Computed values

Within r²SCAN, VNi2Al3 (P4/mmm) is found to have a minimum nickel–aluminum bond distance d_min of 2.46 Å and a minimum vanadium–aluminum bond distance d_min of 2.76 Å. Within r²SCAN, TlCu2(SeO3)2 (P-1) is found to have a minimum selenium–oxygen bond distance d_min of 1.69 Å, a minimum copper–oxygen bond distance d_min of 1.97 Å and a minimum thallium–oxygen bond distance d_min of 2.75 Å. Gd2Ru3Ge5 (Ibam) was studied in r²SCAN, where its minimum ruthenium–germanium bond distance d_min equals 2.42 Å and its minimum gadolinium–germanium bond distance d_min equals 2.98 Å. La2Ag3InAl4 (P-4m2) was studied in r²SCAN, where its minimum silver–aluminum bond distance d_min equals 2.53 Å, its minimum indium–aluminum bond distance d_min equals 2.74 Å and its minimum lanthanum–aluminum bond distance d_min equals 3.38 Å. YNiAs2 (P4/nmm) was studied in r²SCAN, where its minimum nickel–arsenic bond distance d_min equals 2.36 Å, its d_NN(As–As) equals 2.78 Å and its minimum yttrium–arsenic bond distance d_min equals 3.00 Å. Within r²SCAN+rVV10, Ca10Bi3Sb3 (P-62m) is found to have a minimum calcium–antimony bond distance d_min of 3.10 Å and a minimum calcium–bismuth bond distance d_min of 3.11 Å. Within r²SCAN+rVV10, FrGaP (Immm) is found to have a minimum gallium–phosphorus bond distance d_min of 2.30 Å and a minimum francium–phosphorus bond distance d_min of 3.69 Å. Ba2EuTaO6 (R-3) was studied in r²SCAN, where its minimum tantalum–oxygen bond distance d_min equals 2.00 Å, its minimum europium–oxygen bond distance d_min equals 2.30 Å and its minimum barium–oxygen bond distance d_min equals 2.77 Å. Within r²SCAN, BaAu4In3 (P4/mmm) is found to have a minimum gold–indium bond distance d_min of 2.74 Å and a minimum barium–gold bond distance d_min of 3.57 Å. Within r²SCAN, Er3Fe2Ge3 (Cmcm) is found to have a minimum iron–germanium bond distance d_min of 2.41 Å and a minimum erbium–germanium bond distance d_min of 2.88 Å. Within r²SCAN, SrCu2Si (R-3m) is found to have a minimum copper–silicon bond distance d_min of 2.41 Å and a minimum strontium–copper bond distance d_min of 3.00 Å. Ba6MgAg3 (P21/m) was studied in r²SCAN, where its d_NN(Ag–Ag) equals 2.86 Å, its minimum magnesium–silver bond distance d_min equals 3.12 Å and its minimum barium–silver bond distance d_min equals 3.35 Å.